r²SCAN+rVV10 gives 1L-MoS2/1L-ZrSe2 a binding energy of 15.73 meV/Å², a spacing of 3.321 Å and an interface dipole of -0.033 eV.
r²SCAN+rVV10 predicts that BaSbO2I (Cmcm) has an electron density of states mass of 1.1 m_e, an effective density of conduction states at 300 K of 2.8e+19 per cm³, a distance to the next conduction band of 0.54 eV, a hole mass of 2.6 m_e, a hole density of states mass of 4.4 m_e and an effective density of valence states at 300 K of 2.3e+20 per cm³.
r²SCAN shifted to the HSE06 gap predicts that LiBaCuF6 (P312) has a refractive index at long wavelengths of 1.55, an electronic permittivity of 2.39, a refractive index at 589 nm of 1.57, a birefringence at long wavelengths of 0.007, a birefringence at 589 nm of 0.007 and a Abbe number of 27.
r2SCAN predicts that WRh2Pd (Pmmn) has a colour CIELAB (L*) of 83, a colour CIELAB (a*) of -1, a colour CIELAB (b*) of -3 and a colour CIELAB (C*) of 3.
r²SCAN+rVV10 with HSE06 band edges predicts that Bi(0001) bonded to PbF2(111) (fluorite structure) has an electron barrier of 2.39 eV.
r2SCAN gives Sr3CaNb2O9 (No. 14) an electron effective mass of 1.30 electron masses.
r2SCAN gives PrEr3S6 (P21/m) a nearest neighbours (Er–S) of 2.63 Å and a nearest neighbours (Pr–S) of 2.92 Å.
HSEsol gives Ti4Ni4In2BiSb (No. 82) ((001)-plane biaxial strain: -0.5%) a lowest optical phonon at the zone centre (negative if imaginary) of 95.13 cm⁻¹.